Simulation summary

ScZrSi4 [F-43m]
functional: DFT (LDA)
unit cell volume: 354.9 Å³
number of atoms in the cell: 24

lutetium stannate (Lu2Sn2O7) [C2/m]
functional: hybrid DFT (HSE06)
unit cell volume (22 atoms): 341.9 Å³

CdTe [P63/mmc]
functional: DFT-PBEsol
unit cell volume: 109.6 Å³
number of formula units Z: 2
volume per atom: 27.40 Å³

Mg2HgTe3 [Cmc21]
functional: r2SCAN+rVV10
unit cell volume (24 atoms): 811.9 Å³

TaInSe2 [P-6m2]
functional: DFT (r2SCAN)
unit cell volume: 95.48 Å³
number of formula units Z: 1

Ti4Co7Si4 [P-43m]
functional: DFT (r2SCAN)
unit cell volume (Z = 1): 180.8 Å³

MnNi4 [I4/mmm]
functional: MEAM (force field)
unit cell volume: 112.2 Å³
number of atoms in the cell: 10
volume per atom: 11.22 Å³

rhombohedral BiFeO3 [R3c]
functional: r2SCAN+rVV10
unit cell volume (hexagonal axes, Z = 6): 367.6 Å³

NiMn4F10 [P42/mnm]
functional: r2SCAN+U
unit cell volume (30 atoms): 383.4 Å³

MgSnAsP [Pna21]
functional: DFT (r2SCAN)
unit cell volume: 421.0 Å³
number of formula units Z: 4
volume per atom: 26.31 Å³

P8O15 [R3]
functional: r2SCAN+D4
unit cell volume (hexagonal axes): 990.1 Å³
number of formula units Z: 3

Zn2C [Fm-3m]
functional: PBEsol+D3
unit cell volume: 133.2 Å³
number of atoms in the cell: 12